Zr-Pd-Au compound Zr$_4$PdAu (P4/mmm), (110) facet, 9.3 Å film; r²SCAN; γ$_{surf}$: 1.83 J/m2
Hg-Pb compound Hg$_5$Pb (Pmmn), (001) facet; r²SCAN+rVV10; γ$_{surf}$: 0.50 J/m2
B$_2$BeN$_2$ (130) surface (Pnnm); r²SCAN (remark: perhaps lowered by a distortion); γ$_{surf}$: 0.67 J/m2
rock-salt HgSe (Fm-3m), (210) surface, ending in HgSe over HgSe; r²SCAN; γ$_{surf}$: 0.31 J/m2
monazite-type O$_4$PTb (011) surface; r²SCAN; γ$_{surf}$: 0.65 J/m2
Pt4IrSe4 (P21/c), (001) surface; r²SCAN; γ$_{surf}$: 0.54 J/m2
Ti-Nb-Bi compound Ti$_2$NbBi (P4$_2$/mmc), (211) facet; r²SCAN; γ$_{surf}$: 1.39 J/m2
La-Rh compound La$_6$Rh$_5$ (Pnnm), (102) facet; r²SCAN; γ$_{surf}$: 0.99 J/m2
strontium iron rhodium arsenide SrFeRhAs$_2$ (I$\bar{4}$m2), (100) facet, 4.0 Å film; HSE (remark: doubtful: it includes the strain energy of another functional's geometry); γ$_{surf}$: 0.44 J/m2
mercury chromium oxide HgCrO$_4$ (Cmcm), (112) facet, no spin; r²SCAN; γ$_{surf}$: 0.24 J/m2
NaCa4B3N6 (Im-3m), (211) surface; r²SCAN; γ$_{surf}$: 1.02 J/m2
Ge$_{12}$O$_{48}$PbSi$_{11}$ (100) surface (C2); r²SCAN; γ$_{surf}$: 1.23 J/m2
V-Zn-In compound V$_6$ZnIn (P4/mmm), (112) facet; r²SCAN; γ$_{surf}$: 2.00 J/m2
CaClFeO$_2$ (20$\bar{1}$) surface (C2/m), terminated by OCl over Fe; r²SCAN+U; γ$_{surf}$: 0.66 J/m2
Sc-Mn-Co compound ScMnCo (Imma), (010) facet; r²SCAN; γ$_{surf}$: 1.83 J/m2
CdGaSSb (11$\bar{2}$0) surface (R3m); r²SCAN+rVV10; γ$_{surf}$: 0.56 J/m2
iron oxide Fe$_5$O$_8$ (C2/m), (100) facet, 4.8 Å film; MACE-MPA-0 (machine-learned potential); γ$_{surf}$: 0.76 J/m2
cesium potassium titanium oxide CsKTiO$_3$ (C2/c), (11$\bar{1}$) facet; r²SCAN; γ$_{surf}$: 0.37 J/m2
rubidium indium telluride RbInTe$_2$ (I4/mcm), (110) facet; r²SCAN (remark: may be polar); γ$_{surf}$: 0.60 J/m2
La$_5$Sb$_4$Te (103) surface (Immm); r²SCAN; γ$_{surf}$: 0.71 J/m2
Mn-Ni-Zn compound MnNi$_5$Zn$_6$ (Immm), (001) facet, 5.6 Å film; HISS (remark: doubtful: it includes the strain energy of another functional's geometry); γ$_{surf}$: 1.62 J/m2
Cd$_2$Hg$_2$Se$_3$Te (11$\bar{1}$) surface (C2); r²SCAN+rVV10; γ$_{surf}$: 0.35 J/m2
As$_3$La$_3$N$_2$Zn$_3$ (012) surface (Pmmn); r²SCAN+rVV10; γ$_{surf}$: 0.78 J/m2
Y5Ag2 (C2/c), (100) surface; r²SCAN; γ$_{surf}$: 1.12 J/m2